First-principles data

Calculations on Sc3NiC4 (Immm) with r²SCAN yield an interband imaginary permittivity ε″ at 3 eV of 9.3 and an interband imaginary permittivity ε″ at 5 eV of 6.9.
Calculations on PdGa (P213) with r²SCAN yield an interband imaginary permittivity ε″ at 0.5 eV of 36, an interband imaginary permittivity ε″ at 0.75 eV of 48, an interband imaginary permittivity ε″ at 1 eV of 24, an interband imaginary permittivity ε″ at 1.25 eV of 20, an interband imaginary permittivity ε″ at 1.5 eV of 19 and an interband imaginary permittivity ε″ at 2 eV of 27.
Calculations on Ti4SnPN2 (P-6m2) with r²SCAN yield an interband imaginary permittivity ε″ at 3 eV of 14 and an interband imaginary permittivity ε″ at 5 eV of 8.9.
With r²SCAN, we obtain for Y4NiZn (F-43m) an interband imaginary permittivity ε″ at 0.5 eV of 63, an interband imaginary permittivity ε″ at 0.75 eV of 41, an interband imaginary permittivity ε″ at 1 eV of 32, an interband imaginary permittivity ε″ at 1.25 eV of 26, an interband imaginary permittivity ε″ at 1.5 eV of 23 and an interband imaginary permittivity ε″ at 2 eV of 22.
With r²SCAN, we obtain for Hf3Ir7Si4 (C2/m) an interband imaginary permittivity ε″ at 0.5 eV of 46, an interband imaginary permittivity ε″ at 0.75 eV of 24, an interband imaginary permittivity ε″ at 1 eV of 25, an interband imaginary permittivity ε″ at 1.25 eV of 24, an interband imaginary permittivity ε″ at 1.5 eV of 22 and an interband imaginary permittivity ε″ at 2 eV of 19.
With r²SCAN, we obtain for Ti3Ir (Fm-3m) an interband imaginary permittivity ε″ at 0.5 eV of 52, an interband imaginary permittivity ε″ at 0.75 eV of 49, an interband imaginary permittivity ε″ at 1 eV of 38, an interband imaginary permittivity ε″ at 1.25 eV of 42, an interband imaginary permittivity ε″ at 1.5 eV of 32 and an interband imaginary permittivity ε″ at 2 eV of 26.
With r²SCAN, we obtain for CsCl-type MnZn an interband imaginary permittivity ε″ at 3 eV of 9.1 and an interband imaginary permittivity ε″ at 5 eV of 14.
With r2SCAN+rVV10, we obtain for ordered Ba0.5Sr0.5AgBi (P-3m1) an interband imaginary permittivity ε″ at 0.5 eV of 5.1, an interband imaginary permittivity ε″ at 0.75 eV of 4.9, an interband imaginary permittivity ε″ at 1 eV of 5.7, an interband imaginary permittivity ε″ at 1.25 eV of 7.3, an interband imaginary permittivity ε″ at 1.5 eV of 7.6 and an interband imaginary permittivity ε″ at 2 eV of 23.
With r²SCAN, we obtain for Ti2Mo6Al (C2/m) an interband imaginary permittivity ε″ at 0.5 eV of 117, an interband imaginary permittivity ε″ at 0.75 eV of 93, an interband imaginary permittivity ε″ at 1 eV of 67, an interband imaginary permittivity ε″ at 1.25 eV of 52, an interband imaginary permittivity ε″ at 1.5 eV of 38 and an interband imaginary permittivity ε″ at 2 eV of 32.
With r²SCAN, we obtain for Pd6Cu2Sn (C2/m) an interband imaginary permittivity ε″ at 3 eV of 9.3 and an interband imaginary permittivity ε″ at 5 eV of 5.5.
With r²SCAN, we obtain for YRhGa5 (P4/mmm) an interband imaginary permittivity ε″ at 0.5 eV of 43, an interband imaginary permittivity ε″ at 0.75 eV of 34, an interband imaginary permittivity ε″ at 1 eV of 30, an interband imaginary permittivity ε″ at 1.25 eV of 23, an interband imaginary permittivity ε″ at 1.5 eV of 25 and an interband imaginary permittivity ε″ at 2 eV of 24.
Calculations on Pa9O2N14 (P-3) with r²SCAN yield an interband imaginary permittivity ε″ at 0.5 eV of 3.8, an interband imaginary permittivity ε″ at 0.75 eV of 2.4, an interband imaginary permittivity ε″ at 1 eV of 1.3, an interband imaginary permittivity ε″ at 1.25 eV of 0.79, an interband imaginary permittivity ε″ at 1.5 eV of 0.62 and an interband imaginary permittivity ε″ at 2 eV of 0.34.
Calculations on ordered Ba0.25Sr0.75Pt2 (R3m) with r²SCAN yield an interband imaginary permittivity ε″ at 3 eV of 9.1 and an interband imaginary permittivity ε″ at 5 eV of 7.5.
Calculations on Ca2Pd3SnGe4 (P-4m2) with r²SCAN yield an interband imaginary permittivity ε″ at 0.5 eV of 71, an interband imaginary permittivity ε″ at 0.75 eV of 48, an interband imaginary permittivity ε″ at 1 eV of 25, an interband imaginary permittivity ε″ at 1.25 eV of 18, an interband imaginary permittivity ε″ at 1.5 eV of 18 and an interband imaginary permittivity ε″ at 2 eV of 15.
With r²SCAN, we obtain for Mg2PdAu2 (C2/m) an interband imaginary permittivity ε″ at 3 eV of 6.8 and an interband imaginary permittivity ε″ at 5 eV of 4.3.
With r²SCAN, we obtain for Ni8Ru (I4/mmm) an interband imaginary permittivity ε″ at 3 eV of 13 and an interband imaginary permittivity ε″ at 5 eV of 4.7.